YSbGa4Al2N8 (I-4m2) | PET-OMat-S (machine-learned potential) | conventional cell volume (32 atoms): 418.9 Å³ | volume per atom: 13.09 Å³
η-AuSn4 (Ccce) | r²SCAN | volume of the unit cell: 509.6 Å³ | number of formula units Z: 4
chromium(IV) oxide (CrO2) (R3m) | rev-vdW-DF2 | cell volume V (hexagonal axes, 9 atoms): 86.38 Å³ | volume per atom: 9.598 Å³
ZrTiN2 (R-3m) | PBEsol | volume of the conventional unit cell (hexagonal axes, 12 atoms): 126.5 Å³
Ca2Hf3Ti3O14 (C2/c) | r²SCAN | cell volume V: 1018 Å³ | number of formula units Z: 4
Zr2PCl2 (R-3m) | LDA | unit-cell volume (hexagonal axes, 15 atoms): 303.9 Å³
ZrTi2Ru3 (P4/mmm) | PET-MAD-S 1.6 (machine-learned potential) | cell volume (6 atoms): 93.33 Å³ | volume per atom: 15.56 Å³
chalcopyrite MgSnAs2 | PET-OMAD-S (machine-learned potential) | unit cell volume (Z = 4): 441.2 Å³ | volume per atom: 27.57 Å³
KGa6 (Pm-3m) | PET-OMAD-S (machine-learned potential) | unit cell volume (7 atoms): 213.7 Å³
Na2MgHg (P6_3/mmc) | PET-MAD-S 1.6 (machine-learned potential) | conventional cell volume: 214.6 Å³ | number of formula units Z: 2
CoPtGeSi (Pmc2_1) | r²SCAN | cell volume V: 111.4 Å³ | number of atoms in the cell: 8
calcium fluoride hydride (CaHF) (P4/nmm) | GAM | unit cell volume (6 atoms): 83.60 Å³
ScRhBi (F-43m) | r²SCAN+rVV10 | volume of the unit cell: 260.4 Å³ | number of atoms in the cell: 12 | volume per atom: 21.70 Å³
Nb4Ni3 (P6/mmm) | PBEsol | unit cell volume (Z = 1): 100.3 Å³
cadmium gallium oxide (CdGa2O4) (R3m) | MACE-MPA-0 (machine-learned potential) | conventional cell volume (hexagonal axes, Z = 6): 524.9 Å³
GeC5 (P3m1) | PET-OMat-S (machine-learned potential) | unit cell volume: 46.37 Å³ | number of formula units Z: 1